DFT results

CoO (P6₃/mmc)
functional: r2SCAN+U
calculated Eg^dir: 2.93 eV

VBr₃ (C2/c)
functional: r2SCAN+U+rVV10
calculated Eg^dir: 1.42 eV

FeGa₄N₅ (I4̄m2)
functional: r2SCAN+rVV10
calculated Eg^dir: 2.04 eV

MgMn4Se5 (I-4)
functional: HSE
calculated Eg^dir: 3.41 eV